DFT results

According to HSE06+SOC, triclinic NbSe2Br2 (#2) has a undoped conductivity over relaxation time (900 K) of 0.00012 ×10¹⁸ per Ω m s.
At the r2SCAN+SOC level, CdIn2GeAs4 (I-42m) (remark: The undoped crystal's own electrons and holes change the coefficient by 10 μV/K or more up to 10¹⁸ per cm³ at 300 K, up to 10¹⁹ at 600 K and up to 10¹⁹ at 900 K, and the second set's often at heavier doping and lower temperature too. Those values, of which some even have their sign reversed, hang on the gap, and on giving electrons and holes the same relaxation time. r2SCAN usually makes a gap too narrow. HSE06 gives these bands a gap of 0.44 eV) shows a undoped conductivity over relaxation time (a, 300 K) of 0.096 ×10¹⁸ per Ω m s, a undoped conductivity over relaxation time (a, 600 K) of 0.54 ×10¹⁸ per Ω m s, a undoped conductivity over relaxation time (a, 900 K) of 1.3 ×10¹⁸ per Ω m s, a undoped conductivity over relaxation time (c, 300 K) of 0.13 ×10¹⁸ per Ω m s, a undoped conductivity over relaxation time (c, 600 K) of 0.68 ×10¹⁸ per Ω m s and a undoped conductivity over relaxation time (c, 900 K) of 1.5 ×10¹⁸ per Ω m s.
At the r2SCAN+SOC level, FeSi-type OsSi (#198) (remark: The undoped crystal's own electrons and holes change the coefficient by 10 μV/K or more up to 10¹⁸ per cm³ at 300 K, up to 10²⁰ at 600 K and up to 10²⁰ at 900 K, and the second set's often at heavier doping and lower temperature too. Those values hang on the gap, and on giving electrons and holes the same relaxation time. HSE06 gives these bands a gap of 0.77 eV) shows a undoped conductivity over relaxation time (300 K) of 0.019 ×10¹⁸ per Ω m s, a undoped conductivity over relaxation time (600 K) of 0.87 ×10¹⁸ per Ω m s and a undoped conductivity over relaxation time (900 K) of 3.7 ×10¹⁸ per Ω m s.
At the r2SCAN+SOC level, tetragonal AgBiMo2O8 (#119) shows a undoped conductivity over relaxation time (a, 900 K) of 9.4e-05 ×10¹⁸ per Ω m s and a undoped conductivity over relaxation time (c, 900 K) of 0.00015 ×10¹⁸ per Ω m s.
According to r2SCAN+SOC, α-Li3N has a undoped conductivity over relaxation time (a, 900 K) of 0.0013 ×10¹⁸ per Ω m s and a undoped conductivity over relaxation time (c, 900 K) of 0.0012 ×10¹⁸ per Ω m s.
According to HSE06+SOC, monoclinic In6S7 (#11) has a undoped conductivity over relaxation time (best conducting, 600 K) of 0.0015 ×10¹⁸ per Ω m s, a undoped conductivity over relaxation time (best conducting, 900 K) of 0.041 ×10¹⁸ per Ω m s, a undoped conductivity over relaxation time (second, 600 K) of 0.0014 ×10¹⁸ per Ω m s, a undoped conductivity over relaxation time (second, 900 K) of 0.033 ×10¹⁸ per Ω m s, a undoped conductivity over relaxation time (third, 600 K) of 0.00089 ×10¹⁸ per Ω m s and a undoped conductivity over relaxation time (third, 900 K) of 0.023 ×10¹⁸ per Ω m s.
According to HSE06+SOC, monoclinic ordered Hg0.5Zn0.5Te (#8) has a undoped conductivity over relaxation time (best conducting, 600 K) of 0.0022 ×10¹⁸ per Ω m s, a undoped conductivity over relaxation time (best conducting, 900 K) of 0.043 ×10¹⁸ per Ω m s, a undoped conductivity over relaxation time (second, 600 K) of 0.0020 ×10¹⁸ per Ω m s, a undoped conductivity over relaxation time (second, 900 K) of 0.040 ×10¹⁸ per Ω m s, a undoped conductivity over relaxation time (third, 600 K) of 0.0019 ×10¹⁸ per Ω m s and a undoped conductivity over relaxation time (third, 900 K) of 0.038 ×10¹⁸ per Ω m s.
According to r2SCAN+SOC, rhombohedral AgCoS2 (#166) (remark: The undoped crystal's own electrons and holes change the coefficient by 10 μV/K or more up to 10¹⁹ per cm³ at 600 K and up to 10²⁰ at 900 K, and the second set's often at heavier doping and lower temperature too. Those values, of which some even have their sign reversed, hang on the gap, and on giving electrons and holes the same relaxation time. r2SCAN usually makes a gap too narrow. HSE06 gives these bands a gap of 1.23 eV) has a undoped conductivity over relaxation time (300 K) of 6.8e-05 ×10¹⁸ per Ω m s, a undoped conductivity over relaxation time (600 K) of 0.056 ×10¹⁸ per Ω m s and a undoped conductivity over relaxation time (900 K) of 0.69 ×10¹⁸ per Ω m s.
At the r2SCAN+SOC level, KSnAs (P63mc) (remark: The undoped crystal's own electrons and holes change the coefficient by 10 μV/K or more up to 10¹⁸ per cm³ at 900 K, and the second set's often at heavier doping and lower temperature too. Those values hang on the gap, and on giving electrons and holes the same relaxation time. r2SCAN usually makes a gap too narrow. HSE06 gives these bands a gap of 0.87 eV) shows a undoped conductivity over relaxation time (a, 600 K) of 0.0035 ×10¹⁸ per Ω m s, a undoped conductivity over relaxation time (a, 900 K) of 0.070 ×10¹⁸ per Ω m s, a undoped conductivity over relaxation time (c, 600 K) of 0.0043 ×10¹⁸ per Ω m s and a undoped conductivity over relaxation time (c, 900 K) of 0.090 ×10¹⁸ per Ω m s.
According to HSE06+SOC, orthorhombic AgAlSnS4 (#74) has a undoped conductivity over relaxation time (900 K) of 0.0020 ×10¹⁸ per Ω m s.
According to r2SCAN+SOC, monoclinic Bi3AsSe3 (#11) (remark: The undoped crystal's own electrons and holes change the coefficient by 10 μV/K or more up to 10¹⁹ per cm³ at 300 K, up to 10²⁰ at 600 K and up to 10²⁰ at 900 K, and the second set's often at heavier doping and lower temperature too. Those values, of which some even have their sign reversed, hang on the gap, and on giving electrons and holes the same relaxation time. r2SCAN usually makes a gap too narrow. HSE06 gives these bands a gap of 0.04 eV) has a undoped conductivity over relaxation time (best conducting, 300 K) of 2.0 ×10¹⁸ per Ω m s, a undoped conductivity over relaxation time (best conducting, 600 K) of 7.4 ×10¹⁸ per Ω m s, a undoped conductivity over relaxation time (best conducting, 900 K) of 14 ×10¹⁸ per Ω m s, a undoped conductivity over relaxation time (second, 300 K) of 0.58 ×10¹⁸ per Ω m s, a undoped conductivity over relaxation time (second, 600 K) of 3.1 ×10¹⁸ per Ω m s and a undoped conductivity over relaxation time (second, 900 K) of 8.0 ×10¹⁸ per Ω m s.
According to r2SCAN+SOC, tetragonal Sr2Ca2As2O (#139) has a undoped conductivity over relaxation time (a, 900 K) of 0.0018 ×10¹⁸ per Ω m s and a undoped conductivity over relaxation time (c, 900 K) of 0.00033 ×10¹⁸ per Ω m s.
At the r2SCAN+SOC level, rhombohedral BiAuSeS (#160) (remark: The undoped crystal's own electrons and holes change the coefficient by 10 μV/K or more up to 10¹⁹ per cm³ at 600 K and up to 10²⁰ at 900 K, and the second set's often at heavier doping and lower temperature too. Those values, of which some even have their sign reversed, hang on the gap, and on giving electrons and holes the same relaxation time. r2SCAN usually makes a gap too narrow. HSE06 gives these bands a gap of 0.71 eV) shows a undoped conductivity over relaxation time (a, 300 K) of 0.0023 ×10¹⁸ per Ω m s, a undoped conductivity over relaxation time (a, 600 K) of 0.27 ×10¹⁸ per Ω m s, a undoped conductivity over relaxation time (a, 900 K) of 1.6 ×10¹⁸ per Ω m s, a undoped conductivity over relaxation time (c, 300 K) of 0.0013 ×10¹⁸ per Ω m s, a undoped conductivity over relaxation time (c, 600 K) of 0.16 ×10¹⁸ per Ω m s and a undoped conductivity over relaxation time (c, 900 K) of 0.98 ×10¹⁸ per Ω m s.
According to HSE06+SOC, orthorhombic Cu2SiSe3 (#36) has a undoped conductivity over relaxation time (900 K) of 0.00026 ×10¹⁸ per Ω m s.
According to r2SCAN+SOC, monoclinic Hg2As3Br (#15) (remark: The undoped crystal's own electrons and holes change the coefficient by 10 μV/K or more up to 10¹⁸ per cm³ at 900 K, and the second set's often at heavier doping and lower temperature too. Those values hang on the gap, and on giving electrons and holes the same relaxation time. r2SCAN usually makes a gap too narrow. HSE06 gives these bands a gap of 1.45 eV) has a undoped conductivity over relaxation time (best conducting, 600 K) of 0.00014 ×10¹⁸ per Ω m s, a undoped conductivity over relaxation time (best conducting, 900 K) of 0.012 ×10¹⁸ per Ω m s, a undoped conductivity over relaxation time (second, 600 K) of 9.7e-05 ×10¹⁸ per Ω m s, a undoped conductivity over relaxation time (second, 900 K) of 0.0082 ×10¹⁸ per Ω m s, a undoped conductivity over relaxation time (third, 600 K) of 7.8e-05 ×10¹⁸ per Ω m s and a undoped conductivity over relaxation time (third, 900 K) of 0.0075 ×10¹⁸ per Ω m s.
At the HSE06+SOC level, cubic CsPbCl3 (Pm-3m) shows a undoped conductivity over relaxation time (900 K) of 0.00043 ×10¹⁸ per Ω m s.
According to r2SCAN+SOC, tungstenite (WS2) (#194) (remark: The undoped crystal's own electrons and holes change the coefficient by 10 μV/K or more up to 10¹⁸ per cm³ at 900 K, and the second set's often at heavier doping and lower temperature too. Those values hang on the gap, and on giving electrons and holes the same relaxation time. r2SCAN usually makes a gap too narrow. HSE06 gives these bands a gap of 1.51 eV) has a undoped conductivity over relaxation time (a, 600 K) of 0.00020 ×10¹⁸ per Ω m s, a undoped conductivity over relaxation time (a, 900 K) of 0.013 ×10¹⁸ per Ω m s, a undoped conductivity over relaxation time (c, 600 K) of 0.00017 ×10¹⁸ per Ω m s and a undoped conductivity over relaxation time (c, 900 K) of 0.010 ×10¹⁸ per Ω m s.
At the HSE06+SOC level, Cu3VO4 (I-42m) shows a undoped conductivity over relaxation time (a, 900 K) of 0.00017 ×10¹⁸ per Ω m s and a undoped conductivity over relaxation time (c, 900 K) of 0.00014 ×10¹⁸ per Ω m s.
At the r2SCAN+SOC level, tetragonal Zr2Ni2InSb (#122) (remark: The undoped crystal's own electrons and holes change the coefficient by 10 μV/K or more up to 10¹⁹ per cm³ at 600 K and up to 10²⁰ at 900 K, and the second set's often at heavier doping and lower temperature too. Those values, of which some even have their sign reversed, hang on the gap, and on giving electrons and holes the same relaxation time. HSE06 gives these bands a gap of 0.58 eV) shows a undoped conductivity over relaxation time (a, 300 K) of 7.7e-05 ×10¹⁸ per Ω m s, a undoped conductivity over relaxation time (a, 600 K) of 0.070 ×10¹⁸ per Ω m s, a undoped conductivity over relaxation time (a, 900 K) of 0.82 ×10¹⁸ per Ω m s, a undoped conductivity over relaxation time (c, 300 K) of 6.6e-05 ×10¹⁸ per Ω m s, a undoped conductivity over relaxation time (c, 600 K) of 0.061 ×10¹⁸ per Ω m s and a undoped conductivity over relaxation time (c, 900 K) of 0.72 ×10¹⁸ per Ω m s.
At the r2SCAN+SOC level, Li2La2Si3 (Cmcm) (remark: The undoped crystal's own electrons and holes change the coefficient by 10 μV/K or more up to 10²⁰ per cm³ at 300 K, up to 10²¹ at 600 K and up to 10²¹ at 900 K, and the second set's often at heavier doping and lower temperature too. Those values, of which some even have their sign reversed, hang on the overlap, and on giving electrons and holes the same relaxation time. r2SCAN can close a real gap. HSE06 gives these bands no gap) shows a undoped conductivity over relaxation time (a, 300 K) of 55 ×10¹⁸ per Ω m s, a undoped conductivity over relaxation time (a, 600 K) of 65 ×10¹⁸ per Ω m s, a undoped conductivity over relaxation time (a, 900 K) of 74 ×10¹⁸ per Ω m s, a undoped conductivity over relaxation time (b, 300 K) of 19 ×10¹⁸ per Ω m s, a undoped conductivity over relaxation time (b, 600 K) of 26 ×10¹⁸ per Ω m s and a undoped conductivity over relaxation time (b, 900 K) of 31 ×10¹⁸ per Ω m s.
According to HSE06+SOC, Ba2Ca2Sb2S (I4/mmm) has a undoped conductivity over relaxation time (a, 600 K) of 0.0010 ×10¹⁸ per Ω m s, a undoped conductivity over relaxation time (a, 900 K) of 0.032 ×10¹⁸ per Ω m s, a undoped conductivity over relaxation time (c, 600 K) of 0.00019 ×10¹⁸ per Ω m s and a undoped conductivity over relaxation time (c, 900 K) of 0.0063 ×10¹⁸ per Ω m s.
According to r2SCAN+SOC, tetragonal K2PdBr4 (#123) (remark: The undoped crystal's own electrons and holes change the coefficient by 10 μV/K or more up to 10¹⁸ per cm³ at 900 K, and the second set's often at heavier doping and lower temperature too. Those values hang on the gap, and on giving electrons and holes the same relaxation time. r2SCAN usually makes a gap too narrow. HSE06 gives these bands a gap of 2.42 eV) has a undoped conductivity over relaxation time (900 K) of 0.0051 ×10¹⁸ per Ω m s.
According to r2SCAN+U+SOC, rhombohedral TiNb3O6 (#148) (remark: The undoped crystal's own electrons and holes change the coefficient by 10 μV/K or more up to 10¹⁸ per cm³ at 600 K and up to 10²⁰ at 900 K, and the second set's often at heavier doping and lower temperature too. Those values hang on the gap, and on giving electrons and holes the same relaxation time. HSE06 gives these bands a gap of 1.36 eV) has a undoped conductivity over relaxation time (600 K) of 0.0081 ×10¹⁸ per Ω m s and a undoped conductivity over relaxation time (900 K) of 0.13 ×10¹⁸ per Ω m s.
At the HSE06+SOC level, BaAg2SiSe4 (I-42m) shows a undoped conductivity over relaxation time (600 K) of 1.9e-05 ×10¹⁸ per Ω m s and a undoped conductivity over relaxation time (900 K) of 0.0017 ×10¹⁸ per Ω m s.
According to r2SCAN+SOC, RbAu3Se2 (P-3m1) has a undoped conductivity over relaxation time (a, 900 K) of 0.0017 ×10¹⁸ per Ω m s and a undoped conductivity over relaxation time (c, 900 K) of 0.00089 ×10¹⁸ per Ω m s.
At the HSE06+SOC level, ScCuSi (P-62m) shows a undoped conductivity over relaxation time (a, 300 K) of 66 ×10¹⁸ per Ω m s, a undoped conductivity over relaxation time (a, 600 K) of 66 ×10¹⁸ per Ω m s, a undoped conductivity over relaxation time (a, 900 K) of 67 ×10¹⁸ per Ω m s, a undoped conductivity over relaxation time (c, 300 K) of 180 ×10¹⁸ per Ω m s, a undoped conductivity over relaxation time (c, 600 K) of 170 ×10¹⁸ per Ω m s and a undoped conductivity over relaxation time (c, 900 K) of 170 ×10¹⁸ per Ω m s.
According to HSE06+SOC, cubic Zr3Ni3Sb4 (#220) has a undoped conductivity over relaxation time (300 K) of 0.00010 ×10¹⁸ per Ω m s, a undoped conductivity over relaxation time (600 K) of 0.055 ×10¹⁸ per Ω m s and a undoped conductivity over relaxation time (900 K) of 0.53 ×10¹⁸ per Ω m s.
According to r2SCAN+SOC, Cd2Ge2AsP3 (C2) (remark: The undoped crystal's own electrons and holes change the coefficient by 10 μV/K or more up to 10¹⁸ per cm³ at 900 K, and the second set's often at heavier doping and lower temperature too. Those values hang on the gap, and on giving electrons and holes the same relaxation time. r2SCAN usually makes a gap too narrow. HSE06 gives these bands a gap of 1.34 eV) has a undoped conductivity over relaxation time (best conducting, 600 K) of 0.00032 ×10¹⁸ per Ω m s, a undoped conductivity over relaxation time (best conducting, 900 K) of 0.013 ×10¹⁸ per Ω m s, a undoped conductivity over relaxation time (second, 600 K) of 0.00026 ×10¹⁸ per Ω m s, a undoped conductivity over relaxation time (second, 900 K) of 0.011 ×10¹⁸ per Ω m s, a undoped conductivity over relaxation time (third, 600 K) of 0.00024 ×10¹⁸ per Ω m s and a undoped conductivity over relaxation time (third, 900 K) of 0.011 ×10¹⁸ per Ω m s.
According to r2SCAN+SOC, orthorhombic Bi2SeS2 (#71) (remark: The undoped crystal's own electrons and holes change the coefficient by 10 μV/K or more up to 10¹⁹ per cm³ at 600 K and up to 10²⁰ at 900 K, and the second set's often at heavier doping and lower temperature too. Those values, of which some even have their sign reversed, hang on the gap, and on giving electrons and holes the same relaxation time. r2SCAN usually makes a gap too narrow. HSE06 gives these bands a gap of 0.41 eV) has a undoped conductivity over relaxation time (c, 300 K) of 0.0018 ×10¹⁸ per Ω m s, a undoped conductivity over relaxation time (c, 600 K) of 0.16 ×10¹⁸ per Ω m s and a undoped conductivity over relaxation time (c, 900 K) of 0.97 ×10¹⁸ per Ω m s.
According to r2SCAN+SOC, Bi2Cu2O2SeS (P4mm) (remark: The undoped crystal's own electrons and holes change the coefficient by 10 μV/K or more up to 10¹⁸ per cm³ at 300 K, up to 10¹⁹ at 600 K and up to 10²⁰ at 900 K, and the second set's often at heavier doping and lower temperature too. Those values, of which some even have their sign reversed, hang on the gap, and on giving electrons and holes the same relaxation time. r2SCAN usually makes a gap too narrow. HSE06 gives these bands a gap of 0.82 eV) has a undoped conductivity over relaxation time (300 K) of 0.0060 ×10¹⁸ per Ω m s, a undoped conductivity over relaxation time (600 K) of 0.37 ×10¹⁸ per Ω m s and a undoped conductivity over relaxation time (900 K) of 1.8 ×10¹⁸ per Ω m s.
According to r2SCAN+SOC, hexagonal LuPdAs (#189) (remark: The undoped crystal's own electrons and holes change the coefficient by 10 μV/K or more up to 10²⁰ per cm³ at 300 K, up to 10²¹ at 600 K and up to 10²¹ at 900 K, and the second set's often at heavier doping and lower temperature too. Those values, of which some even have their sign reversed, hang on the overlap, and on giving electrons and holes the same relaxation time. r2SCAN can close a real gap. HSE06 gives these bands no gap) has a undoped conductivity over relaxation time (300 K) of 38 ×10¹⁸ per Ω m s, a undoped conductivity over relaxation time (600 K) of 42 ×10¹⁸ per Ω m s and a undoped conductivity over relaxation time (900 K) of 48 ×10¹⁸ per Ω m s.
According to r2SCAN+SOC, ZnTe has a undoped conductivity over relaxation time (900 K) of 0.00020 ×10¹⁸ per Ω m s.